At the r²SCAN level, La3CoIn [Pm-3m] shows a Vzz(La) of 19.1 ×10²¹ V/m², a La-site field-gradient asymmetry parameter of 0.00, a magnitude of the La quadrupole coupling constant of 95.3 MHz, a highest nuclear quadrupole resonance frequency of lanthanum of 20.4 MHz, a Vzz(Co) of 0.00 ×10²¹ V/m² and a Vzz(In) of 0.00 ×10²¹ V/m².
At the r2SCAN+rVV10 and HSE06 level, CuCdCl4·4H2O [P-1] shows a max. polar LO freq. of 3674 cm⁻¹.
At the r2SCAN+rVV10 level, a (111) slab of ZnIr2Se4 [Fd-3m] shows a specific surface energy of 1.13 J/m2.
At the r2SCAN+rVV10 level, cubic Si(111) grown on rhombohedral La2GeI2(0001) shows a minimum atom–atom distance between film and substrate of 3.46 Å.
At the PET-MAD-S 1.6+D3(BJ) (machine-learned potential) level, an atomically thin sheet of W4MoS6Te4 [Cm] (2 monolayers) shows an energy of cleavage of 0.47 J/m2.
At the GGA-PBEsol level, a film, in (100) orientation, of Pt2Pd2Sn (approximately 9 Å in thickness, {100}-oriented with respect to the parent tetragonal axes) shows a density of states within about 0.2 eV of the Fermi energy of 0.722 states/eV per atom.
At the PET-OMat-S (machine-learned potential) level, Ag2ZnVTe4 [I-4] shows a formation energy of -0.19 eV/atom.
At the HSE level, MnHfN2 [P63mc] shows a computed VBM–CBM gap of 2.35 eV.
According to r2SCAN+rVV10 with HSE06 band edges, Fm-3m RbCl(100) on Cmce P(010) has a barrier height for holes going from RbCl to P of -2.60 eV and a barrier height for electrons going from P to RbCl of 3.30 eV.
At the r²SCAN level, BBO [Pbcn] shows a 11 component of the elastic stiffness tensor in Voigt notation of 161 GPa, a 12 component of the elastic stiffness tensor in Voigt notation of 60.7 GPa, a 13 component of the elastic stiffness tensor in Voigt notation of 49.6 GPa, a 22 component of the elastic stiffness tensor in Voigt notation of 221 GPa, a 23 component of the elastic stiffness tensor in Voigt notation of 30.8 GPa and a 33 component of the elastic stiffness tensor in Voigt notation of 55.0 GPa.
At the r²SCAN level, Sc2FeSi2 [C2/m] shows a shear modulus of elasticity of 79.1 GPa, an elastic modulus of 191 GPa, a Poisson's ratio ν of 0.21, a ρ of 4.07 g/cm3, a bulk modulus of 110 GPa and a universal anisotropy factor AU of 0.07.
At the r2SCAN+U+rVV10 level, Fr2LiMoI6 [Fm-3m] shows a modulus of the Mo atomic spin moment with SO coupling of 2.55 Bohr magnetons.
At the r2SCAN+rVV10 level, K2CrP2S7 [C2/m] shows an average spin moment ms per Cr site including the moments it induces of 3 Bohr magnetons.
At the r²SCAN level, K2PbNpO6 [Fm-3m] shows a computed VBM–CBM gap of 1.38 eV.
At the GGA-PBEsol level, Ga3AlP2As2 [R3m] (under biaxial strain of +2% in the (11-20) plane) (remark: doubtful) shows a static relative permittivity of 13.8.
According to r2SCAN+rVV10 and HSE06, KFeSe2 [C2/c] has a max. polar LO freq. of 303 cm⁻¹.